Simulation summary

Compound, Space group, Theory, Site-averaged Mn spin moment (incl. induced contributions) [Bohr magnetons]
MnIn(BF4)F2, "C2, #5", r²SCAN+U, 5